Computed values

ordered Ga₀.₅In₀.₅Sb in C222 by SevenNet-l3i5 (machine-learned potential) -> cell volume V (8 atoms) 210.0 Å³